With HSE06 + SOC, we obtain for holes in Ga4SiO8 [C2/m, #12] (remark: The holes are so heavy that they may hop rather than move in bands, which the calculation assumes) a thermoelectric power at 300 K and a carrier density of 1e+18 cm⁻³ of 719 μV K⁻¹, a thermoelectric power at 300 K and a carrier density of 1e+19 cm⁻³ of 521 μV K⁻¹, a thermoelectric power at 300 K and a carrier density of 1e+20 cm⁻³ of 323 μV K⁻¹ and a thermoelectric power at 300 K and a carrier density of 1e+21 cm⁻³ of 129 μV K⁻¹.

Calculations on conduction electrons in LuCuO2 [P6_3/mmc, #194] with r2SCAN + SOC yield a thermoelectric power at 300 K and a carrier density of 1e+18 cm⁻³ of -450 μV K⁻¹, a thermoelectric power at 300 K and a carrier density of 1e+19 cm⁻³ of -256 μV K⁻¹, a thermoelectric power at 300 K and a carrier density of 1e+20 cm⁻³ of -91 μV K⁻¹ and a thermoelectric power at 300 K and a carrier density of 1e+21 cm⁻³ of -57 μV K⁻¹.

With r2SCAN + SOC, we obtain for conduction electrons in SbTeSe [C2/m, #12] (remark: The undoped crystal's own electrons and holes change the coefficient by 10 μV/K or more up to 10¹⁹ per cm³ at 300 K, up to 10²⁰ at 600 K and up to 10²⁰ at 900 K, and the second set's often at heavier doping and lower temperature too. Those values, of which some even have their sign reversed, hang on the overlap, and on giving electrons and holes the same relaxation time. r2SCAN can close a real gap. HSE06 gives these bands a gap of 0.21 eV) a thermoelectric power at 300 K and a carrier density of 1e+18 cm⁻³ of -10 μV K⁻¹, a thermoelectric power at 300 K and a carrier density of 1e+19 cm⁻³ of -66 μV K⁻¹, a thermoelectric power at 300 K and a carrier density of 1e+20 cm⁻³ of -55 μV K⁻¹ and a thermoelectric power at 300 K and a carrier density of 1e+21 cm⁻³ of -35 μV K⁻¹.

With r2SCAN + SOC, we obtain for holes in Mg2SeS [P-4m2] a thermoelectric power at 300 K and a carrier density of 1e+18 cm⁻³ of 613 μV K⁻¹, a thermoelectric power at 300 K and a carrier density of 1e+19 cm⁻³ of 420 μV K⁻¹, a thermoelectric power at 300 K and a carrier density of 1e+20 cm⁻³ of 254 μV K⁻¹ and a thermoelectric power at 300 K and a carrier density of 1e+21 cm⁻³ of 136 μV K⁻¹.